| Formula | Symmetry | Functional | Δa/a (%) per 1% ΔV/V | Percent change in lattice parameter c per 1% change in volume |
|---|---|---|---|---|
| Zr3Pd4 | R-3 | r²SCAN | 0.36 | 0.28 |